Simulation summary

| crystal | space group | theory | remark | result |
|---|---|---|---|---|
| Mn2ZnAu3 | Cmmm | MGGAC | - | total spin moment 0.00 μB per formula unit |
| ScTeSe4 | C2/m | rev-vdW-DF2 | - | magnetic moment 0.00 μB/formula unit |
| ZrC | P63/mmc | r²SCAN | - | magnetic moment 0.00 μB/formula unit |
| CuMg5Sn11TaO30 | Cm | HSE | - | net moment per formula unit 0.00 μB |
| Fe4PtNi3 | C2/m | r²SCAN | another spin order may be lower | net magnetic moment 13.80 μB/formula unit |
| Dy2CuGa | P4/mmm | r²SCAN | not the ground state | net magnetic moment 9.89 μB/formula unit |
| KEuHfNbO6 | P4/nmm | HSEsol | another spin order may be lower | magnetic moment 7.00 μB/formula unit |
| ScNi4Sn | F-43m | r²SCAN | - | magnetic moment per formula unit 0.00 μB |
| Pd2Cu3 | P4/m | r²SCAN | - | total magnetic moment per formula unit 0.00 μB |
| LaNi2Zn | P63/mmc | GGA-PBE | - | magnetic moment 0.00 μB per formula unit |
| Ni4ZnP3 | Pm | r²SCAN | - | net moment per formula unit 0.00 μB |
| Cd2VSbO6 | P21/c | r2SCAN+U | the magnetic order is undecided | magnetic moment per formula unit 2.0 μB |
| Li6ZnO4 | P42/nmc | r2SCAN+rVV10 | - | magnetic moment 0.00 μB per formula unit |
| MnCu2Be | Fm-3m | r²SCAN | - | net magnetic moment 3.73 μB per formula unit |
| BaB2O4 | Aea2 | r²SCAN | - | magnetic moment 0.00 μB/formula unit |
| sulvanite-type copper tantalum telluride | - | r²SCAN | - | total magnetic moment 0.00 μB/formula unit |